{"compound": "PuNp3Na4S8", "space_group": "R-3m", "method": "r2SCAN meta-GGA", "valence band edge splitting ΔE_v between spin channels [eV]": 2.26, "width of the fully spin-polarized energy window above the CBM [eV]": 0.80}
{"compound": "Zn4La3Ca", "space_group": "P4/mmm", "method": "r2SCAN meta-GGA", "cell volume per atom [A^3/atom]": 26}
{"compound": "PdCo3Sb8", "space_group": "P2/m", "method": "r2SCAN meta-GGA", "ρλ figure of merit along the worst transport axis [×10⁻¹⁶ Ω m²]": 53.8}
{"compound": "Ti3HfP", "space_group": "Pnma", "method": "r2SCAN meta-GGA", "DOS at E_F with SOC [per eV per atom]": 0.78, "atomisation energy per atom including spin-orbit effects [eV/atom]": 5.35}
{"compound": "C6H4BrNO2", "space_group": "P21/c", "method": "r2SCAN+rVV10", "C 2p electron count per atom (filled states)": 2.6, "DOS-weighted average of E − E_VBM over occupied C 2p states [eV]": -5.03, "H 1s electron count per atom (filled states)": 0.6, "DOS-weighted average of E − E_VBM over occupied H 1s states [eV]": -5.99, "O 2p electron count per atom (filled states)": 4.7, "DOS-weighted average of E − E_VBM over occupied O 2p states [eV]": -3.54}
{"compound": "R-3 CaSnO3(0001) on P63/mmc GaS(0001)", "method": "r2SCAN+rVV10 with HSE06 band edges", "valence band offset (film relative to the substrate) [eV]": 0.609, "conduction band offset (film relative to the substrate) [eV]": 3.14}
{"compound": "In2ZnLa3", "space_group": "P4/mmm", "method": "vdW-DF3-opt1", "density of states N(E) averaged over approximately E_F ± 0.2 eV [states/eV per atom]": 0.927}
{"compound": "Co2MnNb", "space_group": "Fm-3m", "method": "r2SCAN meta-GGA", "average partial charge on niobium by Bader partitioning [e]": 1.05, "average partial charge on manganese by Bader partitioning [e]": 0.39, "average partial charge on cobalt by Bader partitioning [e]": -0.72}
{"compound": "CH7ClCuN2O6", "space_group": "Pnma", "method": "HSE06 hybrid DFT", "calculated smallest direct gap [eV]": 4.24}
{"compound": "Cs2KSb2Cl9", "space_group": "P-3m1", "method": "r2SCAN+rVV10 shifted to the HSE06 gap", "direct absorption onset at α = 1 μm⁻¹ [eV]": 3.00, "calculated E_onset − E_g [eV]": 0.08, "direct absorption onset at α = 10 μm⁻¹ [eV]": 3.23, "direct-transition absorption coefficient α(589 nm) [per μm]": 0.00, "limiting efficiency of a 0.5-micrometre-thick solar cell based on the direct absorption spectrum [%]": 4.4}
{"compound": "Sn2PdCl6", "space_group": "P2_1/c", "method": "r2SCAN+rVV10", "E above hull [meV per atom]": 44, "crystal binding energy relative to isolated atoms [eV/atom]": 3.18, "density [g/cm3]": 4.10, "formation energy with SOC [eV/atom]": -1.039}
{"compound": "IrNb3P6O24", "space_group": "R3", "method": "r2SCAN shifted to the HSE06 gap", "refractive index in the long-wavelength limit": 1.89, "electronic dielectric constant": 3.57, "index of refraction at 589 nm": 2.07, "Δn (long-wavelength limit)": 0.004, "birefringence value (Δn) at λ = 589 nm": 0.001, "direct absorption onset at α = 1 μm⁻¹ [eV]": 2.37}
{"compound": "(011) ordered Hf1.5Ti0.5Sb surface", "space_group": "Immm", "system": "half a layer of Sb termination above Ti and, on the other side, half a layer of Sb termination above Hf", "method": "r2SCAN meta-GGA", "average surface energy [J m-2]": 1.60, "average of the principal surface stresses (mean of both faces, tension positive) [N/m]": 2.3}
{"compound": "CdCu2SiSe3S", "space_group": "Cm", "system": "point defect F_Se, at (0.64, 0, 0.22) on Wyckoff site 2a, growth optimized to form this defect", "method": "r2SCAN with HSE06 band edges", "defect formation enthalpy with the Fermi energy at midgap [eV]": 1.41}
{"compound": "Sn2CoO5", "space_group": "Cmcm", "method": "r2SCAN+U", "first-order pressure coefficient of the electronic gap [meV/GPa]": 20.8, "calculated ∂E_g/∂(ln V) [eV]": -3.35, "calculated volume deformation potential of the minimum direct band gap [eV]": -3.87, "d ln μ/d ln V of the magnetic moment μ": 0.03, "bulk modulus under hydrostatic loading [GPa]": 162}
{"compound": "C13H17N3O4", "space_group": "P-1", "method": "r2SCAN+rVV10", "shortest H–N bond length [Å]": 1.03, "shortest C–H bond length [Å]": 1.08, "shortest O–N bond length [Å]": 1.24, "shortest C–O bond length [Å]": 1.26, "shortest C–N bond length [Å]": 1.30, "minimum C–C interatomic distance [Å]": 1.36}
{"compound": "R-3c Cr2O3(01-12) on Pnma YScO3(110)", "method": "r2SCAN+rVV10 with HSE06 band edges", "valence band offset (film relative to the substrate) [eV]": 0.640, "conduction band offset (film relative to the substrate) [eV]": -1.12}
{"compound": "ScIn3S6", "space_group": "I41/amd", "method": "HSE06 hybrid DFT", "calculated bandgap [eV]": 1.8}
{"compound": "BiCd(BF4)F6", "space_group": "P21/c", "method": "r2SCAN meta-GGA", "formation energy from the elements [eV/atom]": -2.5}
{"compound": "AuPd2", "space_group": "I4/mmm", "method": "PBEsol+DMFT", "largest long-lived d-shell local moment in the paramagnetic state [μB]": 0.094, "largest instantaneous d-electron local moment [μB]": 0.682, "quasiparticle mass renormalization": 1.171}
{"compound": "a-Li–Nb–O (20 at.% Li, 20 at.% Nb and 60 at.% O)", "method": "r2SCAN+rVV10", "remark": "a learned potential made the glass", "dielectric constant (electronic part)": 3.78, "ε(0)": 16.5}
{"compound": "SnPd14Ti", "space_group": "P4/mmm", "method": "r2SCAN meta-GGA", "DOS at E_F with SOC [per eV per atom]": 0.87}
{"compound": "Pb4GeS5", "space_group": "I4", "system": "(001) plane strained biaxially by -1.6%", "method": "PET-OMAD-S (machine-learned potential)", "energy relative to the unstrained structure [meV per atom]": 5.959, "average in-plane stress (σ_xx + σ_yy)/2 (tensile > 0) [GPa]": -2.505}
{"compound": "C4H4Br4O4Pb3", "space_group": "Pbcn", "method": "r2SCAN+rVV10", "electron effective mass m* [m_0]": 1.60}